Simulation summary

| Formula | Symmetry | System | Method | Tensile surface stress averaged over directions [N/m] |
|---|---|---|---|---|
| Rh2PrP2(101) | P4/nmm | terminated by half a plane of Pr over RhP | r2SCAN | 1.9 |
| BaTl2 | P63/mmc | (10-12) surface, ending in Tl over Tl and 2 Ba | r2SCAN | 0.4 |
| La2TeF4(0001) | R-3m | terminated by F over F and La | r2SCAN | 2.2 |
| Pt2LaSi2(101) | P4/nmm | terminated by half a plane of La over PtSi | r2SCAN | 1.6 |
| In2MgN2(10-11) | R-3m | terminated by In over N | r2SCAN | 1.1 |
| beta-plumbous oxide(201) | - | terminated by Pb over half a plane of O and Pb | r²SCAN+rVV10 | 0.1 |
| Ti2Na2Sb2O(103) | I4/mmm | terminated by half a plane of Ti over Na | r2SCAN | 0.1 |
| Y3Ge4(010) | Cmcm | terminated by half a plane of Ge over Y | r2SCAN | 0.6 |
| TbPtAl | Pnma | (101) surface, ending in TbPt over Tb | r2SCAN | 2.0 |
| BaYPd2As2 | P-3m1 | (0001) surface, ending in half a plane of Ba over PdAs | r2SCAN | 0.5 |
| Sc4Te3Se(110) | Cmmm | terminated by half a plane of Te over Sc | r2SCAN | 1.3 |
| AlFe3Ge(0001) | R-3m | terminated by half a plane of Ge over Fe3Al | r2SCAN | 0.9 |
| SnRhTm(10-10) | P-62m | terminated by half a plane of SnRhTm over Sn | r2SCAN | 1.0 |
| MnTiO4 | P21/c | (10-1) surface, ending in 2 O over MnTi | r²SCAN+U | 0.7 |
| Sc5Ge3(10-11) | P6_3/mcm | terminated by half a plane of Sc over Ge, Sc, ScGe, Sc, Ge, 2 Sc and Ge | r2SCAN | 0.9 |
| Ga2MgSc(001) | P4/mmm | terminated by half a plane of ScMg over 2 Ga | r2SCAN | -2.6 |